With DFT (r2SCAN), we obtain for NiGeF6 (space group R-3) a conventional cell volume (hexagonal axes) of 274.6 Å³ and a number of formula units Z of 3.